compound, symmetry, theory, result
TiSnF6, P1, r2SCAN, volume of the unit cell (Z = 3) 352.3 Å³
Ba4Zr3TiO12, P4/mmm, PET-MAD-S 1.6 (machine-learned potential), volume of the unit cell 286.7 Å³; number of atoms in the cell 20
Fe2CoAl2B2, Cmmm, r2SCAN, volume of the unit cell (Z = 2) 137.8 Å³
Sc6IrSe2, P-62m, r2SCAN, volume of the unit cell (9 atoms) 181.6 Å³